- monoclinic Rh4Co4W (Cm, #8), -1% equibiaxial strain in (100): SevenNet-0 (machine-learned potential) mean in-plane stress, positive in tension -3.976 GPa